First-principles data

Q: What does r²SCAN give for LiNdRuSi (space group P4/nmm, tetragonal)?
A: The unit cell volume is 185.8 Å³, the number of formula units Z is 2 and the volume per atom is 23.23 Å³.

Q: What does SevenNet-l3i5 (machine-learned potential) give for PbCa2NP (space group P4/mmm)?
A: The unit cell volume is 110.0 Å³ and the number of formula units Z is 1.

Q: What does r²SCAN give for Cs2CdPbBr6 (space group P4/mmm, tetragonal)?
A: The unit cell volume is 378.3 Å³ and the number of formula units Z is 1.

Task: estimate the PBE result for TbCrO3 (space group Pnma).
Answer: unit cell volume 223.4 Å³ and number of atoms in the cell 20